Calculations on SnC [P21/m] with r²SCAN+rVV10 yield a magnetic moment of 0.00 μB per formula unit. With r²SCAN+rVV10, we obtain for In8Te12S3 [C2/c] a magnetic moment of 0.00 μB per formula unit. Calculations on hexagonal Ta4AlC3 [P63/mmc] with PBEsol yield a magnetic moment of 0.00 μB per formula unit. With r2SCAN, we obtain for hexagonal TbGaAl [P-6m2] (remark: 4f moments left out) a magnetic moment of 0.00 μB per formula unit. Calculations on rhombohedral Nb16CuGe4C8Se8 [R3m] with r2SCAN yield a magnetic moment of 0.00 μB per formula unit. With r²SCAN+rVV10, we obtain for Cu2CdSiSe2S2 [C2] a magnetic moment of 0.00 μB per formula unit. Calculations on In3AsS3 [R3m] with r2SCAN yield a magnetic moment of 0.00 μB per formula unit. With r²SCAN+D4, we obtain for trigonal TiW7Se8S8 [P3m1] a magnetic moment of 0.00 μB per formula unit. Calculations on orthorhombic Mn2NiPd6 [Fmmm] with r2SCAN yield a magnetic moment of 0.00 μB per formula unit. With BLYP, we obtain for monoclinic SrNi2F6 [C2/m] (remark: another spin order may be lower) a magnetic moment of 4.00 μB per formula unit. With r2SCAN, we obtain for cubic Cs2FeInF6 [Fm-3m] a magnetic moment of 0.00 μB per formula unit. Calculations on tetragonal YMnSiN [P4/nmm] with vdW-DF2 (remark: other calculations of this phase find no net moment) yield a magnetic moment of 1.10 μB per formula unit. Calculations on hexagonal Pd3Ni13 [P-6m2] with r2SCAN (remark: another spin order may be lower) yield a magnetic moment of 11.12 μB per formula unit. With r2SCAN, we obtain for RaNbO3 [Pm-3m] a magnetic moment of 0.00 μB per formula unit. Calculations on Ruddlesden-Popper Ba2PbO4 [I4/mmm] with PBE yield a magnetic moment of 0.00 μB per formula unit. With r²SCAN+rVV10, we obtain for orthorhombic In2TeS5 [Pnma] a magnetic moment of 0.00 μB per formula unit.